* Cu2MnS3 (Cmc21): HSE06 calculated single-spin-channel band gap 3.21 eV
* Ba2ZnTeSe5 (Cmc21): r2SCAN+rVV10 5p-projected electron count per Ba site in the occupied bands 6.0, occupied Ba 5p band center relative to the valence band maximum -12.38 eV, 3d-projected electron count per Zn site in the occupied bands 10, occupied Zn 3d band center relative to the valence band maximum -6.19 eV, 5s-projected electron count per Te site in the occupied bands 2.0, occupied Te 5s band center relative to the valence band maximum -11.48 eV
* Ti(H2PO4)(PO4) (P21/c): r2SCAN+rVV10 electron effective mass parallel to the layers 5.7 m_0, DOS effective mass m_d* of the conduction band 15 m_0, N_C (300 K) 1.4e+21 per cm³, gap to the next-higher conduction band 0.00 eV, effective mass (holes) 4.7 m_0, m_h* (∥ layers) 3.2 m_0
* Zn3AsAt3 (Pm): r2SCAN+rVV10 shifted to the HSE06 gap real part of the refractive index for E ∥ b at 589 nm 2.85, n(589 nm) at 23° from the a axis 2.89, refractive index at 23° from [001] at a wavelength of 589 nm 2.91
* BiAsTeSe2 (R3m): r2SCAN+rVV10 and r2SCAN electron Fröhlich coupling constant 0.317, electron polaron stabilization energy 5.8 meV, polaron mass for electrons 0.12 m_0, hole Fröhlich parameter α_h 0.455, hole-polaron binding energy E_b 8.5 meV, hole-polaron mass m_pol 0.28 m_0
* LiZrIrSn (F-43m): BLYP formation energy from the elements -0.72 eV atom⁻¹
* TiSSe (P63mc), in the unit cell of SnSSe: HSE06+D3(BJ) (remark: without LO-TO splitting) highest-frequency Γ mode without LO–TO splitting 328 cm⁻¹
* Cs3YSc2Te6 (C2/m): r2SCAN shifted to the HSE06 gap with spin–orbit coupling refractive index at 589 nm normal to the ab plane 2.78, real part of the refractive index for E ∥ b at 589 nm 3.28, index of refraction along a at a wavelength of 589 nm 3.29
* Fm-3m BaSe(100) on Fm-3m BaS(100), fit 2: r2SCAN+rVV10 W_sep 0.337 J/m², shortest interatomic distance across the interface 3.66 Å, interface dipole potential 0.123 eV
* Y2WMoSi2C (Cm), +1% uniaxial strain along [001]: LDA mean density of states in a window of roughly ±0.2 eV centred on E_F 0.275 states/eV per atom
* Zr2Ru (Cmcm): r2SCAN (remark: metallic, and in good metals electrons carry most of the heat) Pugh's ratio B/G 2.09, P-wave velocity V_P 5.27 km/s, transverse wave speed c_T 2.85 km/s, mean sound velocity v_m 3.18 km/s, Debye temperature θ_D 354 K, glass limit of κ_lat 0.85 W/(m K)
* TlUCl4 (C2/c): r2SCAN+U shifted to the HSE06 gap threshold energy for direct absorption of 10 per micrometer 0.84 eV, maximum theoretical PV efficiency for a 0.5-micrometer-thick absorber (direct absorption only) 24.3 %
* Mn5Te8 (P-3m1): r2SCAN with spin–orbit coupling magnetic anisotropy energy density 3.27 MJ/m³, MAE 1.4 meV per magnetic atom, magnetic anisotropy field H_K 13 T, dimensionless magnetic hardness (κ) 3.09, theoretical limit of the magnetic energy product (BH)_max 86 kJ/m³, spin magnetisation 0.66 T
* Zr2Ni3Si4 (Cmce): r2SCAN orbital-resolved DOS at E_F for Zr 4d (eV⁻¹ per Zr atom) 0.58, orbital-resolved DOS at E_F for Ni 3d (eV⁻¹ per Ni atom) 0.37, orbital-resolved DOS at E_F for Si 3p (eV⁻¹ per Si atom) 0.15
* ZrCuSiAs-type LaZnAsO (P4/nmm): HSE06 V/N 19.1 Å³/atom
* CrMnPtZn (F-43m): r2SCAN reflectance dip wavelength 410 nm, reflectance at the dip 39 %
* Ca4AuGe3 (Pmm2): r2SCAN mass density 4.76 g/cm3
* NiC (nickel monocarbide) (Cmcm): r2SCAN+rVV10 net magnetic moment μ 0.00 μB/atom
* PtCu6Au5 (Immm): r2SCAN orbital-resolved DOS at E_F for Pt 5d (eV⁻¹ per Pt atom) 0.23, orbital-resolved DOS at E_F for Cu 3d (eV⁻¹ per Cu atom) 0.099, orbital-resolved DOS at E_F for Au 5d (eV⁻¹ per Au atom) 0.057
* BaNiUS4 (P-1): r2SCAN nickel site moment 1.11 μ_B, uranium site moment -1.67 μ_B
* Y4MgGa12 (Im-3m): r2SCAN formation energy from the elements -0.53 eV atom⁻¹
* Ti2Pt2Ni2InAl (P-4m2), -1% strain applied along the [001] axis: rev-vdW-DF2 mean density of states in a window of roughly ±0.2 eV centred on E_F 0.793 states/eV per atom
* Ba2Ge5Si3O18 (P-6): HSE06 calculated E_g^dir 5.53 eV, calculated E_g^SOC 5.34 eV
* Sc6GaTe5 (C2/m): r2SCAN+rVV10 stiffness coefficient c44 52.5 GPa, stiffness coefficient c55 51.5 GPa, stiffness coefficient c66 40.2 GPa, stiffness coefficient c15 -13.8 GPa, stiffness coefficient c25 14.9 GPa, stiffness coefficient c35 1.2 GPa